{"compound": "Cd2Re2O7", "space_group": "Fd-3m", "method": "r2SCAN meta-GGA", "states at Fermi level with spin-orbit coupling [per eV per atom]": 0.23}
{"compound": "Y8GeTe3S3", "space_group": "R-3m", "method": "r2SCAN+rVV10", "states at Fermi level with spin-orbit coupling [per eV per atom]": 0.40}
{"compound": "AlSnS2", "space_group": "I4/mcm", "method": "r2SCAN meta-GGA", "states at Fermi level with spin-orbit coupling [per eV per atom]": 0.31}
{"compound": "HfCu3Zn", "space_group": "P2_1/m", "method": "r2SCAN meta-GGA", "states at Fermi level with spin-orbit coupling [per eV per atom]": 0.42, "cohesive energy with spin-orbit coupling [eV/atom]": 3.98}
{"compound": "Cu2Au", "space_group": "Pnma", "method": "r2SCAN meta-GGA", "states at Fermi level with spin-orbit coupling [per eV per atom]": 0.31}
{"compound": "SrAu2GaGe", "space_group": "P4/nmm", "method": "r2SCAN meta-GGA", "states at Fermi level with spin-orbit coupling [per eV per atom]": 0.41}
{"compound": "Ir2PdZn8", "space_group": "Cmmm", "method": "r2SCAN meta-GGA", "states at Fermi level with spin-orbit coupling [per eV per atom]": 0.39}
{"compound": "SrFe4Cm3O12", "space_group": "Pm", "method": "r2SCAN+U", "states at Fermi level with spin-orbit coupling [per eV per atom]": 0.33}
{"compound": "Yb6Cu16Al7", "space_group": "Fm-3m", "method": "r2SCAN meta-GGA", "states at Fermi level with spin-orbit coupling [per eV per atom]": 1.51}
{"compound": "YAu4Zn6", "space_group": "P-6m2", "method": "r2SCAN meta-GGA", "states at Fermi level with spin-orbit coupling [per eV per atom]": 0.36}
{"compound": "Cs2Pa2NpSe6", "space_group": "C2/m", "method": "r2SCAN+rVV10", "states at Fermi level with spin-orbit coupling [per eV per atom]": 0.39}
{"compound": "Ba2MnReO6", "space_group": "Fm-3m", "method": "r2SCAN meta-GGA", "states at Fermi level with spin-orbit coupling [per eV per atom]": 0.29}
{"compound": "Hf3Ti7Ga3Sb3", "space_group": "P-62m", "method": "r2SCAN meta-GGA", "states at Fermi level with spin-orbit coupling [per eV per atom]": 0.52}
{"compound": "Hf2V3Ga4", "space_group": "P2_1/c", "method": "r2SCAN meta-GGA", "states at Fermi level with spin-orbit coupling [per eV per atom]": 0.31}
{"compound": "Nb2V5W2", "space_group": "P-1", "method": "r2SCAN meta-GGA", "states at Fermi level with spin-orbit coupling [per eV per atom]": 1.03, "cohesive energy with spin-orbit coupling [eV/atom]": 5.66}
{"compound": "Ti4Nb2Sn3C3", "space_group": "C2/c", "method": "r2SCAN meta-GGA", "states at Fermi level with spin-orbit coupling [per eV per atom]": 0.49}